DFT results

## MgBeSn<sub>2</sub>P<sub>4</sub> in I-4, V<sub>P</sub>
DD-RSH-CAM results
ε(0/+) − E<sub>v</sub>: 0.68 eV
E<sub>c</sub> − ε(0/+): 1.31 eV
ε(-/0) − E<sub>v</sub>: 1.04 eV
E<sub>c</sub> − ε(-/0): 0.94 eV

## gallium nitride, Fe<sub>Ga</sub>-Mg<sub>Ga</sub>
r²SCAN results
ε(-/0) − E<sub>v</sub>: 0.53 eV

## a-O<sub>0.6667</sub>Zr<sub>0.3333</sub>, Eu<sub>Zr</sub>, averaged over sites
r²SCAN results
remark: the same calculation in HSE06 failed its lab check; a learned potential made the glass
ε(-/0) − E<sub>v</sub>: 0.33 eV
ε(2-/-) − E<sub>v</sub>: 2.97 eV

## C<sub>17</sub>H<sub>17</sub>NO<sub>4</sub>Zn in C2, V<sub>N</sub>
DD-RSH-CAM results
ε(0/+) − E<sub>v</sub>: 1.42 eV
E<sub>c</sub> − ε(0/+): 5.56 eV
ε(-/0) − E<sub>v</sub>: 4.95 eV
E<sub>c</sub> − ε(-/0): 2.03 eV

## Al<sub>11</sub>O<sub>15</sub>N in P1, C<sub>O</sub>, at (0.78, 0.74, 0.99), Wyckoff 1a
HSE results
ε(0/+) − E<sub>v</sub>: 2.21 eV
E<sub>c</sub> − ε(0/+): 3.75 eV
ε(-/0) − E<sub>v</sub>: 2.64 eV
E<sub>c</sub> − ε(-/0): 3.32 eV
ε(2-/-) − E<sub>v</sub>: 3.59 eV
E<sub>c</sub> − ε(2-/-): 2.36 eV

## silicon, S<sub>Si</sub>-Te<sub>Si</sub>
HSE results
ε(+/2+) − E<sub>v</sub>: 0.81 eV
E<sub>c</sub> − ε(+/2+): 0.33 eV
ε(0/+) − E<sub>v</sub>: 1.04 eV
E<sub>c</sub> − ε(0/+): 0.11 eV

## Ca<sub>2</sub>Al<sub>2</sub>Sn<sub>2</sub>O<sub>9</sub> in Pbcn, V<sub>Ca</sub>
r²SCAN with HSE06 band edges results
ε(2-/-) − E<sub>v</sub>: 2.08 eV
E<sub>c</sub> − ε(2-/-): 2.76 eV

## ZnWN<sub>2</sub> in P6<sub>3</sub>/mmc, H<sub>i</sub>
r²SCAN with HSE06 band edges results
ε(0/+) − E<sub>v</sub>: 0.95 eV
E<sub>c</sub> − ε(0/+): 0.01 eV

## Ba<sub>3</sub>(BO<sub>3</sub>)As in P6<sub>3</sub>/mmc, F<sub>O</sub>
r²SCAN with HSE06 band edges results
ε(-/+) − E<sub>v</sub>: 1.95 eV
E<sub>c</sub> − ε(-/+): 0.35 eV

## Ba<sub>3</sub>SrO<sub>4</sub> in Cmmm, Sr<sub>i</sub>
HSE results
remark: further charges may be stable
ε(+/2+) − E<sub>v</sub>: 3.40 eV
E<sub>c</sub> − ε(+/2+): 0.00 eV
ε(0/+) − E<sub>v</sub>: 3.40 eV
E<sub>c</sub> − ε(0/+): 0.00 eV

## MgCd3Te4 in I-42m, Gd on Cd's site, site 4d at 0 0.5 0.25
HSE results
remark: 4f levels left out
ε(0/+) − E<sub>v</sub>: 1.99 eV
E<sub>c</sub> − ε(0/+): 0.02 eV

## YOF in P21/c, F on O's site
HSE results
remark: further charges may be stable
ε(-/+) − E<sub>v</sub>: 5.63 eV
E<sub>c</sub> − ε(-/+): 1.02 eV